## Hf3GeB in Cmcm
r2SCAN results
states at the Fermi level per eV per atom of its element (Hf 5d): 0.65
states at the Fermi level per eV per atom of its element (Ge 4s): 0.010
states at the Fermi level per eV per atom of its element (Ge 4p): 0.19
states at the Fermi level per eV per atom of its element (B 2p): 0.17

## Tl$_6$Hg$_2$Te$_3$ in P-1, triclinic
r2SCAN+rVV10 results
states at the Fermi level per eV per atom of its element (Hg 5d): 0.002
states at the Fermi level per eV per atom of its element (Tl 6s): 0.010
states at the Fermi level per eV per atom of its element (Tl 6p): 0.073
states at the Fermi level per eV per atom of its element (Te 5s): 0.002
states at the Fermi level per eV per atom of its element (Te 5p): 0.090

## Bi$_2$Au$_2$Sr in I4/mmm, tetragonal
r2SCAN+rVV10 results
states at the Fermi level per eV per atom of its element (Sr 4d): 0.23
states at the Fermi level per eV per atom of its element (Au 5d): 0.090
states at the Fermi level per eV per atom of its element (Bi 6s): 0.053
states at the Fermi level per eV per atom of its element (Bi 6p): 0.56

## Y$_3$Ge in P4$_2$/n, tetragonal
r2SCAN results
states at the Fermi level per eV per atom of its element (Y 4d): 0.89
states at the Fermi level per eV per atom of its element (Ge 4s): 0.014
states at the Fermi level per eV per atom of its element (Ge 4p): 0.14

## Os$_3$Pu$_5$ in I4/mcm, tetragonal
r2SCAN results
states at the Fermi level per eV per atom of its element (Pu 6d): 0.39
states at the Fermi level per eV per atom of its element (Pu 5f): 1.65
states at the Fermi level per eV per atom of its element (Os 5d): 0.60

## ordered Hf$_{0.5}$Ti$_{0.5}$Pt in Amm2, orthorhombic
r2SCAN results
states at the Fermi level per eV per atom of its element (Hf 5d): 0.34
states at the Fermi level per eV per atom of its element (Ti 3d): 0.66
states at the Fermi level per eV per atom of its element (Pt 5d): 0.11

## Pt$_3$Sr$_2$Ba$_2$ in C2/m, monoclinic
r2SCAN results
states at the Fermi level per eV per atom of its element (Ba 5d): 0.33
states at the Fermi level per eV per atom of its element (Sr 4d): 0.42
states at the Fermi level per eV per atom of its element (Pt 5d): 0.072

## GaCu$_4$Ba$_2$Ge$_3$ in P-4m2, tetragonal
r2SCAN results
states at the Fermi level per eV per atom of its element (Ba 5d): 0.54
states at the Fermi level per eV per atom of its element (Cu 3d): 0.16
states at the Fermi level per eV per atom of its element (Ga 4s): 0.084
states at the Fermi level per eV per atom of its element (Ga 4p): 0.59
states at the Fermi level per eV per atom of its element (Ge 4s): 0.041
states at the Fermi level per eV per atom of its element (Ge 4p): 0.63